Computed values

r²SCAN gives Fe4AsPO11 [P1, triclinic] (remark: not the ground state) a conventional cell volume of 186.8 Å³ and a number of atoms in the cell of 17.

GGA-PBEsol predicts that Sc3NbFe6Al2 [Cm] has a unit-cell volume of 331.4 Å³ and a number of atoms in the cell of 24.